First-principles data

Crystal & Space group & Case & Theory & Result \\
\hline
Si2HCl5 & P21/c & at 1 GPa & rVV10 & softest optical mode frequency at q = 0 (negative if unstable) 19.72 cm-1 \\
tungsten diarsenide (WAs$_{2}$) & C2/m & - & PBEsol & softest optical mode frequency at q = 0 (negative if unstable) 118.1 cm-1 \\
Co3NiRu4 & Im-3m & on the lattice of Co3NiMn4 & r²SCAN & softest optical mode frequency at q = 0 (negative if unstable) -127.6 cm-1 \\
strontium hexafluoroplumbate (SrPbF$_{6}$) & R-3 & - & SevenNet-l3i5 (machine-learned potential) & softest optical mode frequency at q = 0 (negative if unstable) 61.73 cm-1 \\
lead selenide (PbSe) & P6$_{3}$mc & - & LDA & softest optical mode frequency at q = 0 (negative if unstable) 20.33 cm-1 \\
Ba2MgCd3Ge4 & C222 & +1% biaxial strain in the (001) plane & r²SCAN & softest optical mode frequency at q = 0 (negative if unstable) 40.20 cm-1 \\
GaInB$_{2}$N$_{4}$ & I-42m & at a pressure of 1.5 GPa & r²SCAN & softest optical mode frequency at q = 0 (negative if unstable) 211.1 cm-1; directionally averaged lattice thermal conductivity κ$_{L}$ at 300 K 30.46 W/mK; κ$_{lat}$ ⊥ c at 300 K 30.08 W/mK; c-axis component of the lattice thermal conductivity tensor at 300 K 31.21 W/mK; isotropic average of the lattice thermal conductivity tensor at 300 K in the absence of isotopic disorder 30.88 W/mK \\
CdCu$_{4}$Sc & F-43m & +1.2% isotropic strain within the (110) plane & r²SCAN & softest optical mode frequency at q = 0 (negative if unstable) 111.2 cm-1 \\